Calculated properties

In3Ga13 (Pmm2) / r2SCAN / volume: 19.9 A^3/atom
ScZrW4 (F-43m, No. 216) / r2SCAN / volume: 18.4 A^3/atom
CaNi3(CO3)4 (R32, No. 155), at a temperature of 600 K / r2SCAN+U / 50% thermal conductivity accumulation frequency at 100 nm grain size: 103 cm-1 / 90% thermal conductivity accumulation frequency at 100 nm grain size: 240 cm-1
Au2Al (Cmc21, No. 36) / r2SCAN / worst-axis ρ0λ: 30.8 ×10⁻¹⁶ Ω m²